Calculated properties

crystal & symmetry & method & lowest zone-centre optic mode frequency (negative when imaginary) [cm^-1] & linear CTE α$_{avg}$ (300 K) [ppm/°C] & Grüneisen parameter at 300 K & C$_p$ at 300 K [J/(mol K)] & entropy at 298.15 K [J/(mol K)] \\
\hline
CdAsP & I212121 & r²SCAN & 58.64 & 8.421 & 0.737 & 69.21 & 103.32 \\